First-principles data

r²SCAN predicts that Hg$_{2}$PuF$_{8}$ in C2, #5 has a volume of the conventional unit cell (22 atoms) of 330.9 Å³.
r²SCAN predicts that η-TiNi$_{3}$ in P6$_{3}$/mmc, #194 has a volume of the conventional unit cell (Z = 4) of 182.5 Å³.
MACE-MPA-0 (machine-learned potential) gives Hf$_{5}$Zn$_{3}$ in P4/mmm, #123 a volume of the conventional unit cell of 154.3 Å³ and a number of atoms in the cell of 8.
r²SCAN gives beryllium dichloride in I-42d, #122 a volume of the conventional unit cell (Z = 4) of 249.0 Å³ and a volume per atom of 20.75 Å³.